DFT results

crystal	space group	system	method	remark	result	experiment
Nb5GaSn2	C2/c, no. 15	neutral V(Sn) center, calculated in a cell of 32 atoms	DFT-HSE06	-	density of states within about 0.4 eV of the Fermi energy 0.498 states/eV per atom	-
In3B2P2As3	Cm	-	N12	-	density of states within about 0.4 eV of the Fermi energy 0.058 states/eV per atom	-
CoAg2Ni6Cu6	Fmm2, no. 42	at p = 4 GPa	DFT-PBEsol	-	density of states within about 0.4 eV of the Fermi energy 0.982 states/eV per atom; spin polarisation of the electronic states near the Fermi level -50.83 %; maximum local spin moment 1.639 Bohr magnetons	-
PtAu5Cu6	Immm, no. 71	-	r2SCAN+SOC	-	density of states within about 0.4 eV of the Fermi energy 0.262 states/eV per atom	-
RuCu3Al6	P3m1, no. 156	neutral Cu(i) center, calculated in a cell of 40 atoms	r2SCAN+rVV10+SOC	-	density of states within about 0.4 eV of the Fermi energy 0.192 states/eV per atom	-
In4Pd6SnPb	C2/m, no. 12	(100) in-plane biaxial strain of +1%	DFT-PBEsol	-	density of states within about 0.4 eV of the Fermi energy 0.322 states/eV per atom; strain energy Es 1.788 meV/atom; average in-plane normal stress (+ tensile, − compressive) 1.603 GPa	-
IrGe	Pnma	-	optB88-vdW	-	density of states within about 0.4 eV of the Fermi energy 0.527 states/eV per atom	-
Ti2Co4GaAl	P4/mmm, no. 123	Pb(Al) center, substituted fraction x = 1/4	DFT-PBEsol	-	density of states within about 0.4 eV of the Fermi energy 0.565 states/eV per atom; spin polarisation of the electronic states near the Fermi level 35.76 %; net spin magnetisation per cell 8.909 Bohr magnetons; maximum local spin moment 0.747 Bohr magnetons	-
WC-type NbN	-	Mo(Nb) center, doped with 25% molybdenum	SOGGA	-	density of states within about 0.4 eV of the Fermi energy 0.264 states/eV per atom	-
Lu6TaO12	R-3, no. 148	-	DFT-PBEsol	doubtful: the average over energy may be far from the value at the Fermi level itself, and can even change the other way	density of states within about 0.4 eV of the Fermi energy 0.493 states/eV per atom	-
Y2Au3Zn4Al	P-4m2, no. 115	-	HSEsol	-	density of states within about 0.4 eV of the Fermi energy 0.391 states/eV per atom	-
FePtCuNi2	Cm, no. 8	R3m atomic arrangement with 40% mixed pairs	DFT-r2SCAN	-	density of states within about 0.4 eV of the Fermi energy 0.810 states/eV per atom; spin polarisation of the electronic states near the Fermi level -59.09 %; maximum local spin moment 3.006 Bohr magnetons	-
TaNb2Al12	Cm, no. 8	-	DFT-r2SCAN	-	density of states within about 0.4 eV of the Fermi energy 0.386 states/eV per atom	-
CrPt3	I4/mmm, no. 139	up-down-up-down spin configuration	TM	-	density of states within about 0.4 eV of the Fermi energy 0.976 states/eV per atom; maximum local spin moment 2.592 Bohr magnetons; relative energy (ferromagnetic start = 0) -101.9 meV per Cr atom	CrPt3 (Pm-3m): ordered moment = 2.22 μB (for Cr, 300 K, ordered alloy)
Sr2Mn3Bi2O2	I4/mmm, no. 139	treated as non-magnetic	DFT-PBEsol	-	density of states within about 0.4 eV of the Fermi energy 1.120 states/eV per atom	-
Y4Ru2Zn2BC	P4/mmm, no. 123	1/1 superlattice	WC	-	density of states within about 0.4 eV of the Fermi energy 0.489 states/eV per atom	-
Sc2Ni3Rh3B4	Cmmm, no. 65	-	HISS	-	density of states within about 0.4 eV of the Fermi energy 0.246 states/eV per atom; G_Hill 133.4 GPa; E_Hill 337.4 GPa; highest phonon frequency at q = 0 for the cell used in the calculation 791.4 cm^-1; ν (Hill average) 0.264; longitudinal acoustic velocity (polycrystalline average) 7.430 km s⁻¹	-
BaCaAg2Zn2	C2/m, no. 12	Sr(Ca) center, substituted fraction x = 1/4	DFT-HSE06	-	density of states within about 0.4 eV of the Fermi energy 0.574 states/eV per atom	-
W2Ti4C5Si	P3m1	-	OFR2	-	density of states within about 0.4 eV of the Fermi energy 0.520 states/eV per atom	-
Au5Cu2InSn8	P-1, no. 2	-	SG4	-	density of states within about 0.4 eV of the Fermi energy 0.385 states/eV per atom	-
VS	P-6m2, no. 187	In(V) center, substituted fraction x = 1/18	optB86b-vdW	-	density of states within about 0.4 eV of the Fermi energy 0.783 states/eV per atom	-
PdCuTe2Se2	P2/m, no. 10	1/1 superlattice	DFT-r2SCAN	-	density of states within about 0.4 eV of the Fermi energy 0.517 states/eV per atom	-
YHfB4	P-3m1, no. 164	-	DFT-PBEsol	-	density of states within about 0.4 eV of the Fermi energy 0.225 states/eV per atom	-
Ag3AuIn8	I4122	-	DFT-PBEsol	doubtful	density of states within about 0.4 eV of the Fermi energy 0.355 states/eV per atom	-